First-principles data

## NiSc (Cmcm, #63)
DFT (r2SCAN) results
remark: without LO-TO splitting
highest zone-center phonon frequency: 244 cm-1

## Ba₃CS (Pnma, #62)
DFT (r2SCAN) results
density: 4.69 g/cm³
energy above competing phases: 454 meV/atom
cohesive energy: 3.90 eV/atom
states at Fermi level: 0.32 per eV per atom

## MgO₃Zn₂ (Immm, #71)
a fit to the RPA's screening (on r2SCAN's bands) results
inverse range of the screening: 1.48 Å⁻¹

## Al₂CuZr₅ (Pbam, #55)
DFT (r2SCAN) results
formation energy: -0.27 eV/atom

## ZrSnTe4 (Cmc21), temperature: 300, mass of: Zr, mass: 178.5
Boltzmann equation in r2SCAN+rVV10, with Zr's mass set to 178.5 results
remark: relaxed again to a volume 10% larger than its try's
share of the lattice thermal conductivity that is tunnelling between modes at 300 K by the Boltzmann equation in r2SCAN, with one element's mass changed: 1.76 %
share of the heat-carrying phonons' scattering that is by four-phonon collisions at 300 K by the Boltzmann equation in r2SCAN, with one element's mass changed: 4.9 %
free path beyond which half of the heat is carried at 300 K by the Boltzmann equation in r2SCAN, with one element's mass changed: 41.0 nm
lattice thermal conductivity along a at 300 K by the Boltzmann equation in r2SCAN, with one element's mass changed: 5.29 W/(m K)
lattice thermal conductivity along b at 300 K by the Boltzmann equation in r2SCAN, with one element's mass changed: 0.79 W/(m K)
lattice thermal conductivity along c at 300 K by the Boltzmann equation in r2SCAN, with one element's mass changed: 1.83 W/(m K)

## CaHfO₈V₂ (I4̄m2, #119), at 300 K
DFT (r2SCAN) results
frequency below which heat is carried (50%): 72 cm-1
frequency below which heat is carried (90%): 260 cm-1

## GaMg₂Pd₅Si₂ (P4/mbm, #127)
DFT (r2SCAN) results
electrons per atom (filled shells, Pd 4d): 9.4
band centre from the Fermi level (filled shells, Pd 4d): -3.86 eV
electrons per atom (filled shells, Ga 4s): 1.2
band centre from the Fermi level (filled shells, Ga 4s): -7.19 eV
electrons per atom (filled shells, Ga 4p): 2.4
band centre from the Fermi level (filled shells, Ga 4p): -3.37 eV

## Sc2SeBr2 (R-3m)
r2SCAN+rVV10 results
interband ε2 (0.5 eV): 8.4
interband ε2 (0.75 eV): 1.6
interband ε2 (1 eV): 0.75
interband ε2 (1.25 eV): 6.1
interband ε2 (1.5 eV): 8.8
interband ε2 (2 eV): 8.0

## Mo₃S₂Se₆W (P3m1, #156)
r2SCAN+D3(BJ) results
volume: 19.8 Å³/atom

## CoFePt₂ (Pmmm, #47)
WC results
calculated band gap: 0.00 eV

## caesium lead bromide (CsPbBr₃) (Cmcm, #63), Cl dopant on a Br site (4-fold site), 1 in 18
DFT (PBEsol) results
substitution energy: -0.23 eV

## CaMn2Si4O12 (P1)
r2SCAN+U results
energy above hull: 51 meV/atom
density: 3.50 g/cm³